monoclinic HfO2, La-C pair (La_Hf–C_O)
functional: PBE0
remark: the host may rearrange around C_O–La_Hf(+5); C_O–La_Hf(+5) may not be converged
(+5/+3) transition level above the valence band: 2.58 eV

tetragonal AgCuAl2Se4 (I-42m), vacant Cu site (Va_Cu)
functional: r2SCAN with HSE06 band edges
(0/-1) acceptor level above the valence band: 0.14 eV
(0/-1) acceptor level below the conduction band: 1.60 eV

rhombohedral Ba3Al3As5 (R-3c), Co substituting for Al (Co_Al), Wyckoff 18e, x = 0.27, y = 0, z = 0.25
functional: r2SCAN+rVV10 with HSE06 band edges
(0/-1) acceptor level above the valence band: 0.51 eV
(0/-1) acceptor level below the conduction band: 1.44 eV
(-1/-2) double acceptor level above the valence band: 1.31 eV
(-1/-2) double acceptor level below the conduction band: 0.63 eV

monoclinic Ba2MgGa2P4 (C2/m), K substituting for Ba (K_Ba)
functional: HSE06
(+1/-1) transition level above the valence band: 0.59 eV
(+1/-1) transition level below the conduction band: 0.33 eV

BaMg(CO3)2 (R-3c), Cl on O's site
functional: r2SCAN with HSE06 band edges
remark: further charges may be stable
(+1/0) donor level above the valence band: 3.49 eV
(+1/0) donor level below the conduction band: 2.78 eV
(0/-1) acceptor level above the valence band: 3.50 eV
(0/-1) acceptor level below the conduction band: 2.77 eV

monoclinic K2(OH)Br (P2_1/m), vacant O site (Va_O)
functional: HSE06
remark: further charges may be stable
(+2/0) transition level above the valence band: 1.80 eV
(+2/0) transition level below the conduction band: 3.37 eV

cubic spinel ZnAl2S4, S on the Al site (S_Al)
functional: r2SCAN with HSE06 band edges
(+1/0) donor level above the valence band: 1.92 eV
(+1/0) donor level below the conduction band: 1.52 eV
(0/-1) acceptor level above the valence band: 2.33 eV
(0/-1) acceptor level below the conduction band: 1.10 eV

monoclinic BaGa2Ge2O8 (P2_1/c), vacant Ba site (Va_Ba)
functional: HSE06
(-1/-2) double acceptor level above the valence band: 1.51 eV
(-1/-2) double acceptor level below the conduction band: 3.81 eV

orthorhombic YSi3N5 (P2_12_12_1), Si self-interstitial (Si_i)
functional: DD-RSH-CAM
(0/-2) transition level above the valence band: 4.67 eV
(0/-2) transition level below the conduction band: 1.23 eV

chalcopyrite CdSiAs2 (I-42d), P on Si's site
functional: DD-RSH-CAM
remark: further charges may be stable
(+1/-1) transition level above the valence band: 1.28 eV
(+1/-1) transition level below the conduction band: 0.23 eV

YSbSe3 (P21/m), Mg on Y's site
functional: r2SCAN+rVV10 with HSE06 band edges
(0/-1) acceptor level above the valence band: 0.04 eV
(0/-1) acceptor level below the conduction band: 1.30 eV

beta-Ga2O3 (C2/m), F on O's site next to Hf on Ga's site
functional: HSE06
remark: F_O–Hf_Ga(0) has rearranged away from the named sites; at or just beyond a band edge in HSE06
(+2/0) transition level above the valence band: 4.22 eV
(+2/0) transition level below the conduction band: -0.04 eV

V2O3(SeO3)2 (P21/c), Pm on V's site, site 4e at 0.39 0.13 0.63
functional: r2SCAN+rVV10 with HSE06 band edges
remark: further charges may be stable; 4f levels left out
(+1/0) donor level above the valence band: 1.39 eV
(+1/0) donor level below the conduction band: 1.91 eV
(0/-2) transition level above the valence band: 1.90 eV
(0/-2) transition level below the conduction band: 1.40 eV

trigonal Ca2MgO3 (P-3m1), Cl substituting for O (Cl_O), crystallographic site 2d, x/a = 1/3, y/b = 2/3, z/c = 0.85
functional: r2SCAN with HSE06 band edges
remark: further charges may be stable
(+1/0) donor level above the valence band: 5.68 eV
(+1/0) donor level below the conduction band: 0.05 eV

orthorhombic Cu2SiS3 (Cmc2_1), S on the Si site (S_Si)
functional: HSE06
remark: further charges may be stable
(0/-1) acceptor level above the valence band: 0.54 eV
(0/-1) acceptor level below the conduction band: 1.92 eV
(-1/-2) double acceptor level above the valence band: 1.40 eV
(-1/-2) double acceptor level below the conduction band: 1.06 eV

2H-MoSe2, vacant Se site (Va_Se)
functional: r2SCAN+rVV10 with HSE06 band edges
remark: The perfect crystal gains by a distortion that a defect or a carrier set off in another calculation, so it is probably unstable at 0 K, and these numbers are for the undistorted form
(0/-1) acceptor level above the valence band: 0.99 eV
(0/-1) acceptor level below the conduction band: 0.48 eV

ordered Hf0.5Zr0.5O2 (P-4m2), vacant Hf site (Va_Hf)
functional: r2SCAN with HSE06 band edges
(+4/+3) transition level above the valence band: 1.42 eV
(+4/+3) transition level below the conduction band: 4.54 eV
(+1/-4) transition level above the valence band: 1.75 eV
(+1/-4) transition level below the conduction band: 4.21 eV

trigonal Ca3SeS2 (P-3m1), S self-interstitial (S_i)
functional: r2SCAN with HSE06 band edges
remark: further charges may be stable
(+2/0) transition level above the valence band: 0.17 eV
(+2/0) transition level below the conduction band: 2.94 eV
(0/-2) transition level above the valence band: 3.04 eV
(0/-2) transition level below the conduction band: 0.07 eV

monoclinic ordered Mg0.5Cd0.5O (Cm), Pr substituting for Cd (Pr_Cd), 2a (0.51, 0, 0.51)
functional: HSE06
remark: 4f levels left out
(+1/0) donor level above the valence band: 2.36 eV
(+1/0) donor level below the conduction band: 0.06 eV

monoclinic ZnRhF5 (C2/c), Zn self-interstitial (Zn_i)
functional: HSE06
remark: further charges may be stable
(+2/+1) double donor level above the valence band: 2.38 eV
(+2/+1) double donor level below the conduction band: 0.85 eV

tetragonal CdIn2GeAs4 (I-42m), vacant In site (Va_In)
functional: r2SCAN+rVV10 with HSE06 band edges
remark: further charges may be stable
(+1/0) donor level above the valence band: 0.46 eV
(+1/0) donor level below the conduction band: 0.00 eV

rhombohedral BiI3 (R-3), Bi vacancy
functional: HSE06
remark: further charges may be stable
(+3/+1) transition level above the valence band: 0.24 eV
(+3/+1) transition level below the conduction band: 2.84 eV
(+1/-1) transition level above the valence band: 0.99 eV
(+1/-1) transition level below the conduction band: 2.09 eV
(-1/-3) transition level above the valence band: 1.39 eV
(-1/-3) transition level below the conduction band: 1.69 eV

tetragonal NaLi3SiO4 (I4_1/a), Tm substituting for Na (Tm_Na)
functional: r2SCAN with HSE06 band edges
remark: further charges may be stable; 4f levels left out
(+2/+1) double donor level above the valence band: 5.16 eV
(+2/+1) double donor level below the conduction band: 1.32 eV
(+1/0) donor level above the valence band: 5.72 eV
(+1/0) donor level below the conduction band: 0.75 eV

cubic ordered Mg0.75Zn0.25O (Pm-3m), vacant O site (Va_O), Wyck. 3d, x/a = 0.5, y/b = 0, z/c = 0
functional: DD-RSH-CAM
remark: further charges may be stable
(+2/+1) double donor level above the valence band: 3.17 eV
(+2/+1) double donor level below the conduction band: 3.00 eV
(+1/0) donor level above the valence band: 3.85 eV
(+1/0) donor level below the conduction band: 2.32 eV

brookite (TiO2), O self-interstitial (O_i)
functional: r2SCAN with HSE06 band edges
remark: further charges may be stable
(+4/+3) transition level above the valence band: 0.41 eV
(+4/+3) transition level below the conduction band: 3.45 eV
(+3/+2) triple donor level below the conduction band: 3.02 eV
(+2/0) transition level above the valence band: 1.11 eV
(+2/0) transition level below the conduction band: 2.76 eV

β-Si3N4, Ge-Al pair (Ge_Si–Al_Si)
functional: PBE0
(0/-1) acceptor level above the valence band: 0.96 eV

monoclinic C22H14 (P2_1), Si substituting for C (Si_C), 2a (0.45, 0.62, 0.85)
functional: r2SCAN+rVV10 with HSE06 band edges
(0/-1) acceptor level above the valence band: 2.88 eV
(0/-1) acceptor level below the conduction band: 0.08 eV

zinc-blende InP (F-43m), Cd on In's site
functional: HSE06
(0/-1) acceptor level above the valence band: 0.04 eV
(0/-1) acceptor level below the conduction band: 1.37 eV
measured: InP (F-43m): defect level above the valence band 0.057 eV (for Cd, acceptor)

zircon-type YPO4, C substituting for O (C_O)
functional: DD-RSH-CAM
remark: further charges may be stable
(+4/+2) transition level above the valence band: 2.90 eV
(+4/+2) transition level below the conduction band: 7.14 eV
(+2/0) transition level above the valence band: 3.49 eV
(+2/0) transition level below the conduction band: 6.55 eV
(0/-1) acceptor level above the valence band: 5.71 eV
(0/-1) acceptor level below the conduction band: 4.33 eV

tetragonal YOF (P4/nmm), vacant O site (Va_O)
functional: DD-RSH-CAM
remark: further charges may be stable
(+2/+1) double donor level above the valence band: 5.41 eV
(+2/+1) double donor level below the conduction band: 3.00 eV
(+1/0) donor level above the valence band: 5.84 eV
(+1/0) donor level below the conduction band: 2.57 eV
(0/-1) acceptor level above the valence band: 7.35 eV
(0/-1) acceptor level below the conduction band: 1.06 eV

cubic Ba2GaNbO6 (Fm-3m), Dy substituting for Ba (Dy_Ba)
functional: HSE06
remark: further charges may be stable; 4f levels left out
(+1/0) donor level above the valence band: 4.08 eV
(+1/0) donor level below the conduction band: 0.73 eV

cubic BaF2 (Fm-3m), O substituting for F (O_F)
functional: r2SCAN with HSE06 band edges
(0/-1) acceptor level above the valence band: 4.46 eV
(0/-1) acceptor level below the conduction band: 4.30 eV